1. monoclinic BaAgAuGeSe<sub>4</sub> (C2, no. 5), holes in the valence band: r²SCAN+SOC (remark: The undoped crystal's own electrons and holes change the coefficient by 10 μV/K or more up to 10¹⁸ per cm³ at 600 K and up to 10¹⁹ at 900 K, and the second set's often at heavier doping and lower temperature too. Those values hang on the gap, and on giving electrons and holes the same relaxation time. r2SCAN usually makes a gap too narrow. HSE06 gives these bands a gap of 0.81 eV) Seebeck coefficient S at T = 900 K and doping concentration 1e+18 cm⁻³ 77 μV K⁻¹, Seebeck coefficient S at T = 900 K and doping concentration 1e+19 cm⁻³ 247 μV K⁻¹, Seebeck coefficient S at T = 900 K and doping concentration 1e+20 cm⁻³ 151 μV K⁻¹
2. trigonal PbB<sub>2</sub>O<sub>3</sub>F<sub>2</sub> (P31m, no. 157), holes in the valence band: r²SCAN+SOC Seebeck coefficient S at T = 900 K and doping concentration 1e+18 cm⁻³ 853 μV K⁻¹, Seebeck coefficient S at T = 900 K and doping concentration 1e+19 cm⁻³ 654 μV K⁻¹, Seebeck coefficient S at T = 900 K and doping concentration 1e+20 cm⁻³ 456 μV K⁻¹, Seebeck coefficient S at T = 900 K and doping concentration 1e+21 cm⁻³ 258 μV K⁻¹
3. chalcopyrite ZnGeAs<sub>2</sub>, free carriers (electrons): r²SCAN+SOC (remark: The undoped crystal's own electrons and holes change the coefficient by 10 μV/K or more up to 10¹⁸ per cm³ at 900 K, and the second set's often at heavier doping and lower temperature too. Those values hang on the gap, and on giving electrons and holes the same relaxation time. r2SCAN usually makes a gap too narrow. HSE06 gives these bands a gap of 0.96 eV) Seebeck coefficient S at T = 900 K and doping concentration 1e+18 cm⁻³ -364 μV K⁻¹, Seebeck coefficient S at T = 900 K and doping concentration 1e+19 cm⁻³ -288 μV K⁻¹, Seebeck coefficient S at T = 900 K and doping concentration 1e+20 cm⁻³ -198 μV K⁻¹
4. monoclinic Rb<sub>2</sub>C<sub>6</sub>O<sub>4</sub>Br<sub>2</sub>·2H<sub>2</sub>O (P2<sub>1</sub>/c, no. 14), holes in the valence band: r²SCAN+SOC (remark: The undoped crystal's own electrons and holes change the coefficient by 10 μV/K or more up to 10¹⁸ per cm³ at 900 K, and the second set's often at heavier doping and lower temperature too. Those values hang on the gap, and on giving electrons and holes the same relaxation time. r2SCAN usually makes a gap too narrow. HSE06 gives these bands a gap of 2.29 eV) Seebeck coefficient S at T = 900 K and doping concentration 1e+18 cm⁻³ 761 μV K⁻¹, Seebeck coefficient S at T = 900 K and doping concentration 1e+19 cm⁻³ 572 μV K⁻¹, Seebeck coefficient S at T = 900 K and doping concentration 1e+20 cm⁻³ 373 μV K⁻¹, Seebeck coefficient S at T = 900 K and doping concentration 1e+21 cm⁻³ 165 μV K⁻¹
5. AgCuIn2S4 (I-42m), holes: r²SCAN+SOC (remark: The undoped crystal's own electrons and holes change the coefficient by 10 μV/K or more up to 10¹⁹ per cm³ at 600 K and up to 10²⁰ at 900 K, and the second set's often at heavier doping and lower temperature too. Those values, of which some even have their sign reversed, hang on the gap, and on giving electrons and holes the same relaxation time. r2SCAN usually makes a gap too narrow. HSE06 gives these bands a gap of 1.09 eV) Seebeck coefficient S at T = 900 K and doping concentration 1e+18 cm⁻³ -125 μV K⁻¹, Seebeck coefficient S at T = 900 K and doping concentration 1e+19 cm⁻³ -6 μV K⁻¹, Seebeck coefficient S at T = 900 K and doping concentration 1e+20 cm⁻³ 325 μV K⁻¹, Seebeck coefficient S at T = 900 K and doping concentration 1e+21 cm⁻³ 175 μV K⁻¹
6. trigonal SrAl<sub>2</sub>Si<sub>2</sub>O<sub>8</sub> (P-3c1, no. 165), free carriers (electrons): r²SCAN+SOC Seebeck coefficient S at T = 900 K and doping concentration 1e+18 cm⁻³ -544 μV K⁻¹, Seebeck coefficient S at T = 900 K and doping concentration 1e+19 cm⁻³ -348 μV K⁻¹
7. orthorhombic titanium tin oxide Ti<sub>3</sub>SnO<sub>8</sub> (Immm, no. 71), free carriers (electrons): HSE06+SOC Seebeck coefficient S at T = 900 K and doping concentration 1e+18 cm⁻³ -737 μV K⁻¹, Seebeck coefficient S at T = 900 K and doping concentration 1e+19 cm⁻³ -539 μV K⁻¹, Seebeck coefficient S at T = 900 K and doping concentration 1e+20 cm⁻³ -345 μV K⁻¹, Seebeck coefficient S at T = 900 K and doping concentration 1e+21 cm⁻³ -174 μV K⁻¹
8. SiAsS3 (C2/m), electrons: HSE06+SOC Seebeck coefficient S at T = 900 K and doping concentration 1e+18 cm⁻³ -734 μV K⁻¹, Seebeck coefficient S at T = 900 K and doping concentration 1e+19 cm⁻³ -536 μV K⁻¹, Seebeck coefficient S at T = 900 K and doping concentration 1e+20 cm⁻³ -341 μV K⁻¹, Seebeck coefficient S at T = 900 K and doping concentration 1e+21 cm⁻³ -169 μV K⁻¹
9. triclinic lithium strontium aluminum nitride LiSrAl<sub>3</sub>N<sub>4</sub> (P-1, no. 2), free carriers (electrons): HSE06+SOC Seebeck coefficient S at T = 900 K and doping concentration 1e+18 cm⁻³ -607 μV K⁻¹, Seebeck coefficient S at T = 900 K and doping concentration 1e+19 cm⁻³ -411 μV K⁻¹, Seebeck coefficient S at T = 900 K and doping concentration 1e+20 cm⁻³ -235 μV K⁻¹, Seebeck coefficient S at T = 900 K and doping concentration 1e+21 cm⁻³ -105 μV K⁻¹
10. tetragonal K<sub>3</sub>Ta(O<sub>2</sub>)<sub>4</sub> (I-42m, no. 121), free carriers (electrons): r²SCAN+SOC Seebeck coefficient S at T = 900 K and doping concentration 1e+18 cm⁻³ -783 μV K⁻¹, Seebeck coefficient S at T = 900 K and doping concentration 1e+19 cm⁻³ -585 μV K⁻¹, Seebeck coefficient S at T = 900 K and doping concentration 1e+20 cm⁻³ -388 μV K⁻¹, Seebeck coefficient S at T = 900 K and doping concentration 1e+21 cm⁻³ -198 μV K⁻¹
11. CsSbF6 (R-3), electrons: r²SCAN+SOC Seebeck coefficient S at T = 900 K and doping concentration 1e+18 cm⁻³ -618 μV K⁻¹, Seebeck coefficient S at T = 900 K and doping concentration 1e+19 cm⁻³ -421 μV K⁻¹, Seebeck coefficient S at T = 900 K and doping concentration 1e+20 cm⁻³ -229 μV K⁻¹, Seebeck coefficient S at T = 900 K and doping concentration 1e+21 cm⁻³ -74 μV K⁻¹
12. BaSrZnAs2 (Cmc21), electrons: HSE06+SOC Seebeck coefficient S at T = 900 K and doping concentration 1e+18 cm⁻³ -548 μV K⁻¹, Seebeck coefficient S at T = 900 K and doping concentration 1e+19 cm⁻³ -354 μV K⁻¹, Seebeck coefficient S at T = 900 K and doping concentration 1e+20 cm⁻³ -171 μV K⁻¹
13. monoclinic Rb<sub>3</sub>HSe<sub>2</sub>O<sub>8</sub> (C2/c, no. 15), holes in the valence band: HSE06+SOC (remark: The holes are so heavy that they may hop rather than move in bands, which the calculation assumes) Seebeck coefficient S at T = 900 K and doping concentration 1e+18 cm⁻³ 847 μV K⁻¹, Seebeck coefficient S at T = 900 K and doping concentration 1e+19 cm⁻³ 649 μV K⁻¹, Seebeck coefficient S at T = 900 K and doping concentration 1e+20 cm⁻³ 450 μV K⁻¹, Seebeck coefficient S at T = 900 K and doping concentration 1e+21 cm⁻³ 254 μV K⁻¹
14. trigonal Bi<sub>4</sub>GeTe<sub>6</sub>S (P-3m1, no. 164), holes in the valence band: HSE06+SOC Seebeck coefficient S at T = 900 K and doping concentration 1e+20 cm⁻³ 154 μV K⁻¹, Seebeck coefficient S at T = 900 K and doping concentration 1e+21 cm⁻³ 78 μV K⁻¹
15. Ni2In-type SrF<sub>2</sub>, holes in the valence band: r²SCAN+SOC Seebeck coefficient S at T = 900 K and doping concentration 1e+18 cm⁻³ 845 μV K⁻¹, Seebeck coefficient S at T = 900 K and doping concentration 1e+19 cm⁻³ 647 μV K⁻¹, Seebeck coefficient S at T = 900 K and doping concentration 1e+20 cm⁻³ 449 μV K⁻¹, Seebeck coefficient S at T = 900 K and doping concentration 1e+21 cm⁻³ 253 μV K⁻¹
16. cubic intermetallic PrBi (Fm-3m, no. 225), holes in the valence band: r²SCAN+SOC (remark: The undoped crystal's own electrons and holes change the coefficient by 10 μV/K or more up to 10²⁰ per cm³ at 300 K, up to 10²¹ at 600 K and up to 10²¹ at 900 K, and the second set's often at heavier doping and lower temperature too. Those values, of which some even have their sign reversed, hang on the overlap, and on giving electrons and holes the same relaxation time. r2SCAN can close a real gap. In the DFT code and without spin-orbit coupling, HSE06 gives these bands no gap) Seebeck coefficient S at T = 900 K and doping concentration 1e+18 cm⁻³ -27 μV K⁻¹, Seebeck coefficient S at T = 900 K and doping concentration 1e+19 cm⁻³ -27 μV K⁻¹, Seebeck coefficient S at T = 900 K and doping concentration 1e+20 cm⁻³ -24 μV K⁻¹, Seebeck coefficient S at T = 900 K and doping concentration 1e+21 cm⁻³ 24 μV K⁻¹